First-principles data

SrCa3Ag in Cm was studied in DFT (r2SCAN) (remark: metallic, and in good metals electrons carry most of the heat), where its B/G ratio equals 2.37, its v<sub>l</sub> equals 3.38 km s⁻¹, its speed of sound (transverse waves) equals 1.75 km s⁻¹, its mean sound velocity v<sub>m</sub> equals 1.96 km s⁻¹, its Debye temperature equals 173 K and its glass limit of κ<sub>lat</sub> equals 0.34 W/m·K.